DFT results

AlPt2Mg (I4/mmm) was studied in SCAN+rVV10, where its conventional cell volume equals 113.4 Å³ and its number of atoms in the cell equals 8.
C2SF6 (P2_1/m) was studied in r²SCAN+rVV10, where its cell volume V equals 234.0 Å³ and its number of formula units Z equals 2.
Within r²SCAN, Ti3WC4 (I4/mmm) is found to have a unit cell volume of 161.7 Å³ and a number of formula units Z of 2.
In3As2Sb (I-4m2) was studied in PBE+D3, where its unit-cell volume (12 atoms) equals 372.8 Å³.
Within rev-vdW-DF2, Ge3S2Te4 (P3m1) is found to have a unit cell volume (9 atoms) of 224.5 Å³ and a volume per atom of 24.94 Å³.
VCo3Be2 (Cmcm) was studied in r²SCAN, where its unit-cell volume (48 atoms) equals 462.2 Å³ and its volume per atom equals 9.630 Å³.
Within r²SCAN+rVV10, Ta2NbCl7 (I4/mmm) is found to have a cell volume V of 960.0 Å³ and a number of formula units Z of 4.
Within HSE06, Cd2ZnWO6 (P21/c) is found to have a volume of the conventional unit cell of 230.0 Å³, a number of atoms in the cell of 20 and a volume per atom of 11.50 Å³.
PtCo2FeMn4 (P4/nmm) was studied in r²SCAN, where its volume of the conventional unit cell equals 210.6 Å³ and its number of formula units Z equals 2.
Within PET-MAD-S 1.6 (machine-learned potential), Mg4Si3GeN8 (P1) is found to have a unit cell volume of 174.3 Å³, a number of formula units Z of 1 and a volume per atom of 10.90 Å³.
ZnCdK2P2 (P-6m2) was studied in PET-MAD-S 1.6 (machine-learned potential), where its unit cell volume equals 156.1 Å³ and its number of formula units Z equals 1.
Within optB86b-vdW, Hf6ON (R-3) is found to have a volume of the unit cell (hexagonal axes) of 409.4 Å³ and a number of atoms in the cell of 24.